DFT results

Compound	Space group	Functional	Conventional cell volume (hexagonal axes, 30 atoms) [Å³]
In2B3As2Sb3	R3m	DFT-PBEsol	636.9